First-principles data

Within PBEsol, harmonic, trigonal KSn₂ [#164] is found to have a PBEsol frequency of the lowest zone-center optical mode (imaginary given as negative) of 92 cm⁻¹, a highest Γ-point phonon frequency without LO-TO splitting (PBEsol) of 168 cm⁻¹, a min ω_ph(q) over cell-doubling q (PBEsol, < 0 if imaginary) of -25 cm⁻¹, a PBEsol frequency of the most unstable phonon mode (negative, or 0 if no mode is unstable) of -25 cm⁻¹ and a highest phonon frequency calculated with PBEsol of 171 cm⁻¹.